First-principles data

- SnLa2Se [I4_1/amd, No. 141]: HSE06 hybrid DFT computed band gap 0.00 eV
- Lu2CCl2 [R-3m, No. 166]: HSE06+D3 computed band gap 1.69 eV
- Pd2AsTe [P-6m2, No. 187]: r2SCAN meta-GGA computed band gap 0.00 eV
- Zn2Sn2S3Se [P3m1, No. 156]: DFT-LDA computed band gap 0.16 eV